With r²SCAN+D3(BJ), we obtain for CaAg2SiSe4 (space group I222) a hole mass (harmonic mean over directions) of 0.319 m_e.
With PBEsol+D3(BJ), we obtain for CsAuTeSe2 (space group C2/c) (remark: doubtful: the gap is so narrow that the bands may be inverted) a hole mass (harmonic mean over directions) of 0.417 m_e.
With r²SCAN+D3(BJ), we obtain for C19H14F6N2 (space group P-1) (at 1 GPa) (remark: doubtful) a hole mass (harmonic mean over directions) of 3.795 m_e.
With PBEsol+D3(BJ), we obtain for KTlS (space group P21/m) a hole mass (harmonic mean over directions) of 0.664 m_e.
Calculations on carbon diselenide (space group P42/mnm) (at 2 GPa) with r²SCAN+D4 (remark: doubtful) yield a hole mass (harmonic mean over directions) of 0.609 m_e.
Calculations on MgGeAsP (space group I212121) with mTASK yield a hole mass (harmonic mean over directions) of 0.322 m_e.
With r2SCAN, we obtain for CsNaCdO2 (space group C2/m) (remark: doubtful) a hole mass (harmonic mean over directions) of 2.421 m_e.
With r²SCAN+rVV10, we obtain for Pb3Zn3Te4Se2 (space group P1) a hole mass (harmonic mean over directions) of 0.393 m_e, a shear modulus (Hill average) of 11.87 GPa, a Young's modulus (Hill average) of 30.51 GPa, a highest zone-centre vibration of the computed cell of 250.2 cm⁻¹, an energy of mixing from PbZnSe2 and PbZnTe2 in the R3m structure of 5.247 meV/atom and a Poisson's ratio (Hill average) of 0.285.
With r2SCAN, we obtain for CsBaCO3F (space group P-6m2) (remark: doubtful: two programs disagree under PBEsol) a hole mass (harmonic mean over directions) of 4.862 m_e.
With r2SCAN, we obtain for Pb3In4O9 (space group R32) a hole mass (harmonic mean over directions) of 1.659 m_e.
Calculations on HgSb2Se2Cl2 (space group C2/m) with r2SCAN (remark: doubtful) yield a hole mass (harmonic mean over directions) of 0.423 m_e.
Calculations on PtSnSe3 (space group C2/m) (+5.4% shear deformation between [100] and [010]) with rev-vdW-DF2 yield a hole mass (harmonic mean over directions) of 1.315 m_e, an energy relative to the unstrained cell of 1.610 meV/atom and a shear stress of 0.352 GPa.
Calculations on Pb4ZnSe2Te3 (space group R3m) with PBEsol (remark: doubtful: the gap is so narrow that the bands may be inverted) yield a hole mass (harmonic mean over directions) of 0.247 m_e.
With r²SCAN+D3(BJ), we obtain for carbon disulfide (space group Pbcn) (at 6 GPa) a hole mass (harmonic mean over directions) of 0.630 m_e.
With r²SCAN-L, we obtain for Pb4Mg2S3Se3 (space group C2/m) (remark: doubtful) a hole mass (harmonic mean over directions) of 0.282 m_e.
Calculations on Lu2CN2O2 (space group P63/mmc) with r2SCAN yield a hole mass (harmonic mean over directions) of 2.428 m_e.